Simulation summary

In8As8ClF47 in P1; r2SCAN; magnetic moment 0.00 μB per formula unit
TaVO$_{4}$ in Pmc2$_{1}$; HSEsol (remark: another spin order may be lower); magnetic moment 2.00 μB per formula unit
RbHo$_{3}$Al$_{10}$C$_{10}$ in P$\bar{3}$m1; r2SCAN (remark: 4f moments left out); magnetic moment 0.00 μB per formula unit
WCo3PtPd3 in P-4m2; LDA (remark: another spin order may be lower); magnetic moment 3.04 μB per formula unit
YMnNiSi$_{2}$ in I$\bar{4}$m2; r2SCAN; magnetic moment 3.93 μB per formula unit
LuV$_{2}$Si$_{2}$C in P4/mmm; r2SCAN (remark: the magnetic order is undecided); magnetic moment 0.00 μB per formula unit
cubic perovskite SrNbO3 in Pm-3m; r2SCAN; magnetic moment 0.00 μB per formula unit
TiMn$_{2}$ in P6$_{3}$/mmc; PBEsol; magnetic moment 0.00 μB per formula unit
NpFeC$_{2}$ in Amm2; r2SCAN; magnetic moment 0.00 μB per formula unit
Ru3Co in Imm2; r2SCAN (remark: another spin order may be lower); magnetic moment 1.32 μB per formula unit
K2Sr3Si8 in R-3m; r2SCAN; magnetic moment 0.00 μB per formula unit
(NH$_{4}$)$_{3}$NaSn$_{4}$F$_{12}$ in P1; HSEsol; magnetic moment 0.00 μB per formula unit
La$_{8}$CoNiRh$_{2}$ in Cmmm; r2SCAN; magnetic moment 0.00 μB per formula unit
CaMgRhH$_{5}$ in P4/nmm; r2SCAN; magnetic moment 0.00 μB per formula unit
CuCrO2 in R-3m; r²SCAN+rVV10 (remark: in its own antiferromagnetic order); magnetic moment 0.00 μB per formula unit
CsPdPtGe2 in F222; r2SCAN; magnetic moment 0.00 μB per formula unit
ZrPtSb in F$\bar{4}$3m; PBE; magnetic moment 0.00 μB per formula unit
Ba2YCu3O7 in Pmmm; BEEF-vdW; magnetic moment 0.00 μB per formula unit
Ca3CrO5 in P4/nmm; r²SCAN+U (remark: the magnetic order is undecided); magnetic moment 0.00 μB per formula unit
MnFe4 in Fmmm; r2SCAN (remark: other calculations of this phase find no net moment); magnetic moment 10.13 μB per formula unit
MoBr$_{3}$ in C2/m; rVV10; magnetic moment 0.00 μB per formula unit
pyrochlore Lu$_{2}$Ge$_{2}$O$_{7}$; r2SCAN; magnetic moment 0.00 μB per formula unit
ScZrCuZn in P4/nmm; PBEsol; magnetic moment 0.49 μB per formula unit
AlGaSi2As2 in P3m1; r²SCAN+rVV10; magnetic moment 0.00 μB per formula unit